monoclinic W3CrP8 [Cm] / r2SCAN meta-GGA / electrons per atom (filled shells, W 5d) 5.2 / band centre from the Fermi level (filled shells, W 5d) -3.88 eV / electrons per atom (filled shells, Cr 3d) 5.3 / band centre from the Fermi level (filled shells, Cr 3d) -2.61 eV / electrons per atom (filled shells, P 3p) 3.4 / band centre from the Fermi level (filled shells, P 3p) -4.85 eV
ScPdZn2 [Fm-3m] / r2SCAN meta-GGA / electrons per atom (filled shells, Sc 3d) 2.3 / band centre from the Fermi level (filled shells, Sc 3d) -1.85 eV / electrons per atom (filled shells, Pd 4d) 9.4 / band centre from the Fermi level (filled shells, Pd 4d) -3.21 eV / electrons per atom (filled shells, Zn 3d) 9.9 / band centre from the Fermi level (filled shells, Zn 3d) -7.35 eV
orthorhombic Ba2ScBi2 [Ibam] / r2SCAN+rVV10 / electrons per atom (filled shells, Bi 6p) 4.6 / band centre from the Fermi level (filled shells, Bi 6p) -2.39 eV
rhombohedral AgCl3 [R-3m] / r2SCAN+rVV10 / electrons per atom (filled shells, Ag 4d) 9.9 / band centre from the valence band top (filled shells, Ag 4d) -2.28 eV / electrons per atom (filled shells, Cl 3p) 5.2 / band centre from the valence band top (filled shells, Cl 3p) -3.09 eV
tetragonal Ir2ZnSn [I4/mmm] / r2SCAN meta-GGA / electrons per atom (filled shells, Sn 5p) 2.9 / band centre from the Fermi level (filled shells, Sn 5p) -5.05 eV
NiIrPt2 [R3m] / r2SCAN meta-GGA / electrons per atom (filled shells, Ni 3d) 8.7 / band centre from the Fermi level (filled shells, Ni 3d) -2.14 eV / electrons per atom (filled shells, Ir 5d) 7.9 / band centre from the Fermi level (filled shells, Ir 5d) -3.51 eV / electrons per atom (filled shells, Pt 5d) 8.9 / band centre from the Fermi level (filled shells, Pt 5d) -3.66 eV
trigonal Sc2PBr2 [P-3m1] / r2SCAN+rVV10 / electrons per atom (filled shells, Sc 3d) 1.8 / band centre from the Fermi level (filled shells, Sc 3d) -3.40 eV / electrons per atom (filled shells, P 3p) 4.1 / band centre from the Fermi level (filled shells, P 3p) -3.61 eV / electrons per atom (filled shells, Br 4p) 5.4 / band centre from the Fermi level (filled shells, Br 4p) -4.93 eV
tetragonal SrAg2As2 [I4/mmm] / r2SCAN meta-GGA / electrons per atom (filled shells, Ag 4d) 9.8 / band centre from the Fermi level (filled shells, Ag 4d) -5.18 eV / electrons per atom (filled shells, As 4s) 1.8 / band centre from the Fermi level (filled shells, As 4s) -11.38 eV / electrons per atom (filled shells, As 4p) 4.2 / band centre from the Fermi level (filled shells, As 4p) -3.47 eV
orthorhombic RbLi2Sb [Pmmn] / r2SCAN+rVV10 / electrons per atom (filled shells, Rb 4p) 6.0 / band centre from the valence band top (filled shells, Rb 4p) -12.13 eV / electrons per atom (filled shells, Sb 5s) 1.7 / band centre from the valence band top (filled shells, Sb 5s) -8.12 eV / electrons per atom (filled shells, Sb 5p) 4.9 / band centre from the valence band top (filled shells, Sb 5p) -1.22 eV
monoclinic YZrF7 [P2_1] / r2SCAN meta-GGA / electrons per atom (filled shells, Y 4d) 0.9 / band centre from the valence band top (filled shells, Y 4d) -2.38 eV / electrons per atom (filled shells, Zr 4d) 1.5 / band centre from the valence band top (filled shells, Zr 4d) -2.82 eV / electrons per atom (filled shells, F 2p) 5.6 / band centre from the valence band top (filled shells, F 2p) -1.65 eV
hexagonal ordered Zr0.5Ti0.5Zn3 [P-6m2] / r2SCAN meta-GGA / electrons per atom (filled shells, Zr 4d) 4.1 / band centre from the Fermi level (filled shells, Zr 4d) -2.00 eV / electrons per atom (filled shells, Ti 3d) 3.4 / band centre from the Fermi level (filled shells, Ti 3d) -1.43 eV / electrons per atom (filled shells, Zn 3d) 9.9 / band centre from the Fermi level (filled shells, Zn 3d) -7.50 eV
cubic Mg2Ir6B [Fm-3m] / r2SCAN meta-GGA / electrons per atom (filled shells, Ir 5d) 8.1 / band centre from the Fermi level (filled shells, Ir 5d) -3.00 eV / electrons per atom (filled shells, B 2p) 2.7 / band centre from the Fermi level (filled shells, B 2p) -5.48 eV
nepheline (K0.25Na0.75AlSiO4) / r2SCAN meta-GGA / electrons per atom (filled shells, K 3p) 6.0 / band centre from the valence band top (filled shells, K 3p) -11.44 eV / electrons per atom (filled shells, Al 3p) 0.7 / band centre from the valence band top (filled shells, Al 3p) -3.40 eV / electrons per atom (filled shells, Si 3p) 0.9 / band centre from the valence band top (filled shells, Si 3p) -3.85 eV
Rb2CoMnS4 [Fddd] / r2SCAN+rVV10 / electrons per atom (filled shells, Rb 4p) 6.0 / band centre from the Fermi level (filled shells, Rb 4p) -11.17 eV / electrons per atom (filled shells, Co 3d) 7.4 / band centre from the Fermi level (filled shells, Co 3d) -3.93 eV / electrons per atom (filled shells, Mn 3d) 5.4 / band centre from the Fermi level (filled shells, Mn 3d) -3.25 eV
rhombohedral CsNiP3O9 [R3] / r2SCAN+U / electrons per atom (filled shells, O 2p) 5.1 / band centre from the valence band top (filled shells, O 2p) -3.20 eV
orthorhombic SrMg4Ag [Pmma] / r2SCAN meta-GGA / electrons per atom (filled shells, Ag 4d) 9.9 / band centre from the Fermi level (filled shells, Ag 4d) -5.46 eV
rhombohedral CsTcF6 [R-3m] / r2SCAN meta-GGA / electrons per atom (filled shells, Cs 5p) 6.0 / band centre from the valence band top (filled shells, Cs 5p) -5.83 eV / electrons per atom (filled shells, Tc 4d) 4.2 / band centre from the valence band top (filled shells, Tc 4d) -4.68 eV / electrons per atom (filled shells, F 2p) 5.5 / band centre from the valence band top (filled shells, F 2p) -4.07 eV
triclinic Ca4C3S [P1] / r2SCAN meta-GGA / electrons per atom (filled shells, C 2p) 3.5 / electrons per atom (filled shells, S 3p) 5.4 / band centre from the Fermi level (filled shells, S 3p) -4.50 eV
orthorhombic BaLuCuS3 [Cmcm] / r2SCAN meta-GGA / electrons per atom (filled shells, Ba 5p) 6.0 / band centre from the valence band top (filled shells, Ba 5p) -12.93 eV / electrons per atom (filled shells, Lu 5d) 2.0 / electrons per atom (filled shells, Lu 4f) 14 / band centre from the valence band top (filled shells, Lu 4f) -4.53 eV / electrons per atom (filled shells, Cu 3d) 9.7
hexagonal Sc3Zr3CuTe2 [P-62m] / r2SCAN meta-GGA / electrons per atom (filled shells, Sc 3d) 1.9 / band centre from the Fermi level (filled shells, Sc 3d) -1.44 eV / electrons per atom (filled shells, Zr 4d) 3.3 / band centre from the Fermi level (filled shells, Zr 4d) -1.49 eV / electrons per atom (filled shells, Cu 3d) 9.5 / band centre from the Fermi level (filled shells, Cu 3d) -3.74 eV
tetragonal MnPt4CuGa2 [P4/mmm] / r2SCAN meta-GGA / electrons per atom (filled shells, Ga 4s) 1.2 / band centre from the Fermi level (filled shells, Ga 4s) -7.79 eV / electrons per atom (filled shells, Ga 4p) 2.4 / band centre from the Fermi level (filled shells, Ga 4p) -4.67 eV
HfMo [Imma] / r2SCAN meta-GGA / electrons per atom (filled shells, Hf 5d) 2.9 / band centre from the Fermi level (filled shells, Hf 5d) -1.83 eV / electrons per atom (filled shells, Mo 4d) 5.3 / band centre from the Fermi level (filled shells, Mo 4d) -1.90 eV
triclinic SrAs2Se4 [P1] / r2SCAN+rVV10 / electrons per atom (filled shells, As 4s) 1.8 / band centre from the valence band top (filled shells, As 4s) -10.50 eV / electrons per atom (filled shells, As 4p) 2.9 / electrons per atom (filled shells, Se 4p) 4.6 / band centre from the valence band top (filled shells, Se 4p) -2.25 eV
triclinic Ni2RhSe2 [P-1] / r2SCAN meta-GGA / electrons per atom (filled shells, Ni 3d) 8.9 / band centre from the Fermi level (filled shells, Ni 3d) -1.75 eV / electrons per atom (filled shells, Rh 4d) 8.2 / band centre from the Fermi level (filled shells, Rh 4d) -3.14 eV / electrons per atom (filled shells, Se 4p) 4.4 / band centre from the Fermi level (filled shells, Se 4p) -5.29 eV